DFT results

Q: What does DFT (r2SCAN) give for NiCu8 [I4/mmm]?
A: The volume of the conventional unit cell is 203.2 Å³, the number of atoms in the cell is 18 and the volume per atom is 11.29 Å³.

Q: What does DFT (LDA) give for Nb3AlC2 [P63/mmc]?
A: The volume of the conventional unit cell is 155.6 Å³, the number of atoms in the cell is 12 and the volume per atom is 12.97 Å³.

Task: estimate the SevenNet-0 (machine-learned potential) result for Sr2Li2CuAgO4 [C2].
Answer: volume of the conventional unit cell 603.8 Å³ and number of atoms in the cell 40

Q: What does r²SCAN+rVV10 give for CuIn2AsS2 [I-4m2]?
A: The volume of the conventional unit cell is 278.9 Å³ and the number of formula units Z is 2.

Q: What does PW91 give for W [P63/mmc]?
A: The volume of the conventional unit cell (2 atoms) is 33.02 Å³.

Task: estimate the r²SCAN+rVV10 result for La2PbS4 [Cc].
Answer: volume of the conventional unit cell 675.1 Å³, number of formula units Z 4 and volume per atom 24.11 Å³

Task: estimate the PBEsol+D3(BJ)-ATM result for GaCuSrN [P4/nmm].
Answer: volume of the conventional unit cell 129.8 Å³ and number of formula units Z 2

Task: estimate the DFT (LDA) result for Al3GaZn2O8 [Cm].
Answer: volume of the conventional unit cell 274.5 Å³ and number of formula units Z 2

Task: estimate the DFT (PBE) result for Ni3RuGe2Si2 [Pm].
Answer: volume of the conventional unit cell (8 atoms) 107.5 Å³

Q: What does DFT (r2SCAN) give for Al15Co16B [C2/m]?
A: The volume of the conventional unit cell is 712.3 Å³, the number of formula units Z is 2 and the volume per atom is 11.13 Å³.

Task: estimate the DFT (PBEsol) result for YNi3Ga2 [Cmmm].
Answer: volume of the conventional unit cell 172.1 Å³ and number of formula units Z 2

Q: What does PET-OMat-S (machine-learned potential) give for Mg3La4Sc [P4/mmm]?
A: The volume of the conventional unit cell is 251.8 Å³, the number of atoms in the cell is 8 and the volume per atom is 31.48 Å³.

Q: What does DFT (PBE) give for AlYO3 [C2/m]?
A: The volume of the conventional unit cell is 241.5 Å³ and the number of atoms in the cell is 20.

Task: estimate the rev-vdW-DF2 result for GeSiCSn [R3m].
Answer: volume of the conventional unit cell (hexagonal axes) 212.1 Å³, number of atoms in the cell 12 and volume per atom 17.67 Å³

Task: estimate the DFT (PBEsol) result for HgPt [P4/mmm].
Answer: volume of the conventional unit cell (Z = 1) 34.32 Å³ and volume per atom 17.16 Å³

Task: estimate the DFT (PBEsol) result for PdBaTe [I4_1md].
Answer: volume of the conventional unit cell (12 atoms) 339.8 Å³